Simulation summary

Crystal; Space group; Theory; Result
MgPdGa; P-6m2; DFT (r2SCAN); "formation energy relative to the convex hull 34 meV per atom; cohesive energy Ec 3.44 eV atom⁻¹; electronic density of states at the Fermi level N(EF) 0.26 per eV per atom; bare linear specific-heat coefficient γb 1.83 mJ/(mol K²); density 6.78 g/cm3"
La5Te5S; C2/m; r2SCAN+rVV10; "formation energy relative to the convex hull 60 meV per atom; cohesive energy Ec 5.26 eV atom⁻¹; electronic density of states at the Fermi level N(EF) 0.46 per eV per atom; bare linear specific-heat coefficient γb 11.8 mJ/(mol K²); density 5.95 g/cm3; ΔHf (incl. SOC) -1.911 eV atom⁻¹"
ZrTa2Ga; Cmcm; DFT (r2SCAN); "formation energy relative to the convex hull 45 meV per atom; cohesive energy Ec 6.43 eV atom⁻¹; electronic density of states at the Fermi level N(EF) 0.85 per eV per atom; bare linear specific-heat coefficient γb 7.96 mJ/(mol K²); density 11.57 g/cm3; ΔHf (incl. SOC) -0.322 eV atom⁻¹"
La3Ge5; Cmcm; DFT (r2SCAN); "formation energy relative to the convex hull 50 meV per atom; cohesive energy Ec 4.70 eV atom⁻¹; electronic density of states at the Fermi level N(EF) 0.65 per eV per atom; bare linear specific-heat coefficient γb 12.16 mJ/(mol K²); density 6.76 g/cm3"
AuIn2Se4; I-4; r2SCAN+rVV10; "formation energy relative to the convex hull 120 meV per atom; cohesive energy Ec 3.23 eV atom⁻¹; electronic density of states at the Fermi level N(EF) 0.77 per eV per atom; bare linear specific-heat coefficient γb 12.74 mJ/(mol K²); density 6.52 g/cm3; ΔHf (incl. SOC) -0.387 eV atom⁻¹"
Sc3Pd2Al; P4/mmm; DFT (r2SCAN); "formation energy relative to the convex hull 22 meV per atom; cohesive energy Ec 4.74 eV atom⁻¹; electronic density of states at the Fermi level N(EF) 0.68 per eV per atom; bare linear specific-heat coefficient γb 9.60 mJ/(mol K²); density 5.63 g/cm3"
Ti6SiC4; Cmcm; DFT (r2SCAN); "formation energy relative to the convex hull 3 meV per atom; cohesive energy Ec 6.70 eV atom⁻¹; electronic density of states at the Fermi level N(EF) 0.30 per eV per atom; bare linear specific-heat coefficient γb 7.9 mJ/(mol K²); density 4.66 g/cm3"
Sc3TaCo4; Pmmm; DFT (r2SCAN); "formation energy relative to the convex hull 5 meV per atom; cohesive energy Ec 5.17 eV atom⁻¹; electronic density of states at the Fermi level N(EF) 0.32 per eV per atom; bare linear specific-heat coefficient γb 6.08 mJ/(mol K²); density 7.53 g/cm3; ΔHf (incl. SOC) -0.303 eV atom⁻¹"
TiNbSi; P-62m; DFT (r2SCAN); "formation energy relative to the convex hull 0.0 meV per atom; cohesive energy Ec 5.98 eV atom⁻¹; electronic density of states at the Fermi level N(EF) 0.59 per eV per atom; bare linear specific-heat coefficient γb 4.20 mJ/(mol K²); density 5.90 g/cm3"
ZrNbNi; P2_1/m; DFT (r2SCAN); "formation energy relative to the convex hull 84 meV per atom; cohesive energy Ec 5.81 eV atom⁻¹; electronic density of states at the Fermi level N(EF) 0.60 per eV per atom; bare linear specific-heat coefficient γb 4.23 mJ/(mol K²); density 7.82 g/cm3"
Mn8Ru; I4/mmm; DFT (r2SCAN); "formation energy relative to the convex hull 7 meV per atom; cohesive energy Ec 3.63 eV atom⁻¹; electronic density of states at the Fermi level N(EF) 0.52 per eV per atom; bare linear specific-heat coefficient γb 10.98 mJ/(mol K²); density 7.18 g/cm3"
La2Au2Al3; C2/m; DFT (r2SCAN); "formation energy relative to the convex hull 95 meV per atom; cohesive energy Ec 4.33 eV atom⁻¹; electronic density of states at the Fermi level N(EF) 0.57 per eV per atom; bare linear specific-heat coefficient γb 9.45 mJ/(mol K²); density 8.05 g/cm3; ΔHf (incl. SOC) -0.711 eV atom⁻¹"